* NbWO4 [Cmmm]: DFT (PBEsol) unit cell volume (Z = 2) 136.0 Å³
* SrTlO6I [P312]: SevenNet-0+D3(BJ) (machine-learned potential) unit cell volume 138.7 Å³, number of atoms in the cell 9
* In5CuSe6S2 [R3m]: DFT (r2SCAN) unit cell volume (hexagonal axes, Z = 3) 1035 Å³
* Cu2GaBO4 [I-4]: hybrid DFT (HSE06) unit cell volume 157.3 Å³, number of atoms in the cell 16
* K4SrU3O12 [Im-3m]: DFT (r2SCAN) unit cell volume 659.2 Å³, number of atoms in the cell 40
* Sc3SiTe2 [C2/m]: PET-OMat-S (machine-learned potential) unit cell volume 576.1 Å³, number of atoms in the cell 24
* ullmannite-type PdSbS: DFT (r2SCAN) unit cell volume 243.4 Å³, number of formula units Z 4
* Ca8La8MnFe8Sn7O48 [P1]: r2SCAN+U unit cell volume (80 atoms) 984.0 Å³
* AgAlSiTe3Se [P1]: DFT (r2SCAN) unit cell volume 207.0 Å³, number of atoms in the cell 7
* YbNi4B [P6/mmm]: DFT (r2SCAN) unit cell volume (Z = 2) 144.1 Å³
* HfMnO4 [P2_1/c]: MACE-MPA-0 (machine-learned potential) unit cell volume 135.4 Å³, number of atoms in the cell 12, volume per atom 11.29 Å³
* Ga2AlNAs2 [P3m1]: SG4 unit cell volume 112.2 Å³, number of atoms in the cell 6
* Y2Se [R-3m]: DFT (r2SCAN) unit cell volume (hexagonal axes) 253.0 Å³, number of atoms in the cell 9
* cubic GeTe: rev-vdW-DF2 unit cell volume 214.3 Å³, number of atoms in the cell 8, volume per atom 26.79 Å³
* rhombohedral SbI3 [R-3]: BEEF-vdW unit cell volume (hexagonal axes, 24 atoms) 1173 Å³, volume per atom 48.88 Å³
* Cd2Al4Se5S3 [Cm]: PET-MAD-S 1.6 (machine-learned potential) unit cell volume 602.8 Å³, number of formula units Z 2
* B2NP [P3m1]: SCAN unit cell volume (4 atoms) 34.98 Å³
* inverse Heusler Mn2CoGe: MACE-MPA-0 (machine-learned potential) unit cell volume (Z = 4) 190.2 Å³
* La3TiAs5 [P6_3/mcm]: r2SCAN+rVV10 unit cell volume 414.7 Å³, number of formula units Z 2, volume per atom 23.04 Å³
* Sc3IrCuNiAl3 [P-62m]: SOGGA unit cell volume (Z = 2) 295.4 Å³
* Y2Au2Bi [P4/mbm]: r2SCAN+rVV10 unit cell volume 241.1 Å³, number of formula units Z 2
* HfZrVN2 [R3m]: r2SCAN+SOC unit cell volume (hexagonal axes, 15 atoms) 189.2 Å³
* Al4PAs3 [Amm2]: DFT (PBEsol) unit cell volume 357.2 Å³, number of formula units Z 2
* SrCaIr3Rh [R3m]: OFR2 unit cell volume (hexagonal axes, Z = 3) 326.4 Å³
* Li2TlGaO4 [I-42m]: DFT (r2SCAN) unit cell volume 190.2 Å³, number of formula units Z 2
* rutile WO2 [P42/mnm]: DFT (PBEsol) unit cell volume (6 atoms) 66.04 Å³
* CdMg3ZnSTe4 [Cm]: hybrid DFT (HSE06) unit cell volume 615.6 Å³, number of formula units Z 2
* Fe4CoPd3B4 [Amm2]: PET-OMat-S (machine-learned potential) unit cell volume 247.3 Å³, number of formula units Z 2
* CuPt5O8 [P-4m2]: DFT (PBEsol) unit cell volume (Z = 1) 169.1 Å³, volume per atom 12.08 Å³
* LT-TiPtGe: vdW-DF3-opt2 unit cell volume 210.1 Å³, number of formula units Z 4
* LaGa2 [P6/mmm]: MS2 unit cell volume (Z = 1) 70.28 Å³
* Lu2MgSe4 [P2/m]: r2SCAN+rVV10 unit cell volume 171.6 Å³, number of formula units Z 1, volume per atom 24.51 Å³